Within r2SCAN, the (110) surface plane of Bi2Sr3O (space group Cmcm, No. 63) (7.5 Å film) (remark: doubtful: the k-mesh, or the interpolation on it, may be too coarse) is found to have an electronic DOS in a window of about ±0.2 eV centered on the Fermi energy of 0.257 states/eV per atom.
Within HSE06, Si3C (space group Pmn21, No. 31) (-1.5% biaxial strain in the (100) plane, other dimensions held) is found to have an electronic DOS in a window of about ±0.2 eV centered on the Fermi energy of 0.041 states/eV per atom.